With WC, we obtain for magnesium oxide (R-3m, no. 166) a volume of the conventional unit cell (hexagonal axes, Z = 24) of 462.8 Å³ and a volume per atom of 9.642 Å³.